First-principles data

PbTe3 in P4/nmm; DFT (PBEsol); unit cell volume (8 atoms): 257.2 Å³